Q: What does r2SCAN give for V3Nb2P2 (#12)?
A: The Nb 4d projected DOS at the Fermi level (states/eV per Nb atom) is 0.67, the V 3d projected DOS at the Fermi level (states/eV per V atom) is 1.19 and the P 3p projected DOS at the Fermi level (states/eV per P atom) is 0.070.

Q: What does r2SCAN give for AuCuZrMg (#216)?
A: The Zr 4d projected DOS at the Fermi level (states/eV per Zr atom) is 0.96, the Cu 3d projected DOS at the Fermi level (states/eV per Cu atom) is 0.13 and the Au 5d projected DOS at the Fermi level (states/eV per Au atom) is 0.073.

Task: estimate the r2SCAN result for Ti (Fmmm).
Answer: Ti 3d projected DOS at the Fermi level (states/eV per Ti atom) 0.91

Q: What does r²SCAN+rVV10 give for BiAuSb (#198)?
A: The Au 5d projected DOS at the Fermi level (states/eV per Au atom) is 0.15, the Bi 6s projected DOS at the Fermi level (states/eV per Bi atom) is 0.048, the Bi 6p projected DOS at the Fermi level (states/eV per Bi atom) is 0.43, the Sb 5s projected DOS at the Fermi level (states/eV per Sb atom) is 0.054 and the Sb 5p projected DOS at the Fermi level (states/eV per Sb atom) is 0.57.

Task: estimate the r2SCAN result for Ag3O (#162).
Answer: Ag 4d projected DOS at the Fermi level (states/eV per Ag atom) 0.064 and O 2p projected DOS at the Fermi level (states/eV per O atom) 0.24

Q: What does r2SCAN give for GaPd3Li (#63)?
A: The Pd 4d projected DOS at the Fermi level (states/eV per Pd atom) is 0.19, the Ga 4s projected DOS at the Fermi level (states/eV per Ga atom) is 0.054 and the Ga 4p projected DOS at the Fermi level (states/eV per Ga atom) is 0.35.

Q: What does r2SCAN give for Zr4ZnGa (P4/mcc)?
A: The Zr 4d projected DOS at the Fermi level (states/eV per Zr atom) is 1.16, the Zn 3d projected DOS at the Fermi level (states/eV per Zn atom) is 0.017, the Ga 4s projected DOS at the Fermi level (states/eV per Ga atom) is 0.059 and the Ga 4p projected DOS at the Fermi level (states/eV per Ga atom) is 0.35.

Q: What does r2SCAN give for Zn5Rh (#189)?
A: The Rh 4d projected DOS at the Fermi level (states/eV per Rh atom) is 0.56 and the Zn 3d projected DOS at the Fermi level (states/eV per Zn atom) is 0.010.

Q: What does r2SCAN give for In2Pd5La (#71)?
A: The La 5d projected DOS at the Fermi level (states/eV per La atom) is 0.35, the La 4f projected DOS at the Fermi level (states/eV per La atom) is 0.044, the Pd 4d projected DOS at the Fermi level (states/eV per Pd atom) is 0.18, the In 5s projected DOS at the Fermi level (states/eV per In atom) is 0.081 and the In 5p projected DOS at the Fermi level (states/eV per In atom) is 0.51.

Task: estimate the r²SCAN+rVV10 result for Bi4SnCa3 (#31).
Answer: Ca 3d projected DOS at the Fermi level (states/eV per Ca atom) 0.16, Sn 5s projected DOS at the Fermi level (states/eV per Sn atom) 0.080, Sn 5p projected DOS at the Fermi level (states/eV per Sn atom) 0.23, Bi 6s projected DOS at the Fermi level (states/eV per Bi atom) 0.019 and Bi 6p projected DOS at the Fermi level (states/eV per Bi atom) 0.45

Q: What does r2SCAN give for Al3IrSr (#74)?
A: The Sr 4d projected DOS at the Fermi level (states/eV per Sr atom) is 0.16, the Ir 5d projected DOS at the Fermi level (states/eV per Ir atom) is 0.32 and the Al 3p projected DOS at the Fermi level (states/eV per Al atom) is 0.23.

Q: What does r2SCAN give for YZr4N4 (I4/m)?
A: The Y 4d projected DOS at the Fermi level (states/eV per Y atom) is 0.52, the Zr 4d projected DOS at the Fermi level (states/eV per Zr atom) is 0.48 and the N 2p projected DOS at the Fermi level (states/eV per N atom) is 0.10.

Q: What does r2SCAN give for Ag2YLa2 (#127)?
A: The La 5d projected DOS at the Fermi level (states/eV per La atom) is 1.54, the La 4f projected DOS at the Fermi level (states/eV per La atom) is 0.16, the Y 4d projected DOS at the Fermi level (states/eV per Y atom) is 1.22 and the Ag 4d projected DOS at the Fermi level (states/eV per Ag atom) is 0.047.

Q: What does r2SCAN give for Sr3Au2Zn (Pnma)?
A: The Sr 4d projected DOS at the Fermi level (states/eV per Sr atom) is 0.63, the Au 5d projected DOS at the Fermi level (states/eV per Au atom) is 0.041 and the Zn 3d projected DOS at the Fermi level (states/eV per Zn atom) is 0.004.

Task: estimate the r2SCAN result for Sc2MgAg (P4/mmm).
Answer: Sc 3d projected DOS at the Fermi level (states/eV per Sc atom) 0.56 and Ag 4d projected DOS at the Fermi level (states/eV per Ag atom) 0.049

Q: What does r2SCAN give for Pt2Sc3Y2 (#12)?
A: The Y 4d projected DOS at the Fermi level (states/eV per Y atom) is 1.32, the Sc 3d projected DOS at the Fermi level (states/eV per Sc atom) is 0.91 and the Pt 5d projected DOS at the Fermi level (states/eV per Pt atom) is 0.13.

Task: estimate the r2SCAN result for CuRhMg4La2 (#38).
Answer: La 5d projected DOS at the Fermi level (states/eV per La atom) 0.96, La 4f projected DOS at the Fermi level (states/eV per La atom) 0.087, Rh 4d projected DOS at the Fermi level (states/eV per Rh atom) 0.29 and Cu 3d projected DOS at the Fermi level (states/eV per Cu atom) 0.048

Task: estimate the r2SCAN result for In3PdMg3 (#194).
Answer: Pd 4d projected DOS at the Fermi level (states/eV per Pd atom) 0.12, In 5s projected DOS at the Fermi level (states/eV per In atom) 0.10 and In 5p projected DOS at the Fermi level (states/eV per In atom) 0.39

Q: What does r2SCAN give for AlMgSr (#74)?
A: The Sr 4d projected DOS at the Fermi level (states/eV per Sr atom) is 0.74 and the Al 3p projected DOS at the Fermi level (states/eV per Al atom) is 0.57.

Task: estimate the r2SCAN result for Pt2DySi2 (#139).
Answer: Dy 5d projected DOS at the Fermi level (states/eV per Dy atom) 0.62, Pt 5d projected DOS at the Fermi level (states/eV per Pt atom) 0.50 and Si 3p projected DOS at the Fermi level (states/eV per Si atom) 0.33

Q: What does r²SCAN+rVV10 give for PtTa2Se4S2 (#12)?
A: The Pt 5d projected DOS at the Fermi level (states/eV per Pt atom) is 0.088, the Ta 5d projected DOS at the Fermi level (states/eV per Ta atom) is 0.32, the Se 4p projected DOS at the Fermi level (states/eV per Se atom) is 0.058 and the S 3p projected DOS at the Fermi level (states/eV per S atom) is 0.039.

Q: What does r2SCAN give for NiSc3Ge2 (#62)?
A: The Sc 3d projected DOS at the Fermi level (states/eV per Sc atom) is 0.64, the Ni 3d projected DOS at the Fermi level (states/eV per Ni atom) is 0.32, the Ge 4s projected DOS at the Fermi level (states/eV per Ge atom) is 0.007 and the Ge 4p projected DOS at the Fermi level (states/eV per Ge atom) is 0.19.

Q: What does r2SCAN give for Pt5CoP (#123)?
A: The Co 3d projected DOS at the Fermi level (states/eV per Co atom) is 0.41, the Pt 5d projected DOS at the Fermi level (states/eV per Pt atom) is 0.40 and the P 3p projected DOS at the Fermi level (states/eV per P atom) is 0.14.

Task: estimate the r2SCAN result for Ni2YSrP2 (#164).
Answer: Sr 4d projected DOS at the Fermi level (states/eV per Sr atom) 0.17, Y 4d projected DOS at the Fermi level (states/eV per Y atom) 0.29, Ni 3d projected DOS at the Fermi level (states/eV per Ni atom) 0.37 and P 3p projected DOS at the Fermi level (states/eV per P atom) 0.21

Q: What does r2SCAN give for Ti3CSe (#63)?
A: The Ti 3d projected DOS at the Fermi level (states/eV per Ti atom) is 0.62, the C 2p projected DOS at the Fermi level (states/eV per C atom) is 0.057 and the Se 4p projected DOS at the Fermi level (states/eV per Se atom) is 0.071.

Task: estimate the r2SCAN result for Zn3Cu9La (#12).
Answer: La 5d projected DOS at the Fermi level (states/eV per La atom) 1.43, La 4f projected DOS at the Fermi level (states/eV per La atom) 0.076, Cu 3d projected DOS at the Fermi level (states/eV per Cu atom) 0.12 and Zn 3d projected DOS at the Fermi level (states/eV per Zn atom) 0.013

Task: estimate the r2SCAN result for Zn5AgCu (#123).
Answer: Cu 3d projected DOS at the Fermi level (states/eV per Cu atom) 0.063, Ag 4d projected DOS at the Fermi level (states/eV per Ag atom) 0.043 and Zn 3d projected DOS at the Fermi level (states/eV per Zn atom) 0.006

Q: What does r2SCAN give for AlGa3PtNi3 (#146)?
A: The Ni 3d projected DOS at the Fermi level (states/eV per Ni atom) is 0.35, the Pt 5d projected DOS at the Fermi level (states/eV per Pt atom) is 0.17, the Ga 4s projected DOS at the Fermi level (states/eV per Ga atom) is 0.037, the Ga 4p projected DOS at the Fermi level (states/eV per Ga atom) is 0.18 and the Al 3p projected DOS at the Fermi level (states/eV per Al atom) is 0.18.

Task: estimate the r2SCAN result for CoTa4C2 (#63).
Answer: Ta 5d projected DOS at the Fermi level (states/eV per Ta atom) 0.59, Co 3d projected DOS at the Fermi level (states/eV per Co atom) 0.86 and C 2p projected DOS at the Fermi level (states/eV per C atom) 0.098

Q: What does r2SCAN give for CuY7S5 (#63)?
A: The Y 4d projected DOS at the Fermi level (states/eV per Y atom) is 0.77, the Cu 3d projected DOS at the Fermi level (states/eV per Cu atom) is 0.14 and the S 3p projected DOS at the Fermi level (states/eV per S atom) is 0.073.

Q: What does r2SCAN give for Ni2Y8S (#12)?
A: The Y 4d projected DOS at the Fermi level (states/eV per Y atom) is 0.77, the Ni 3d projected DOS at the Fermi level (states/eV per Ni atom) is 0.23 and the S 3p projected DOS at the Fermi level (states/eV per S atom) is 0.042.

Q: What does r2SCAN give for Ga3Zn2Ag3 (#2)?
A: The Ag 4d projected DOS at the Fermi level (states/eV per Ag atom) is 0.061, the Zn 3d projected DOS at the Fermi level (states/eV per Zn atom) is 0.009, the Ga 4s projected DOS at the Fermi level (states/eV per Ga atom) is 0.093 and the Ga 4p projected DOS at the Fermi level (states/eV per Ga atom) is 0.39.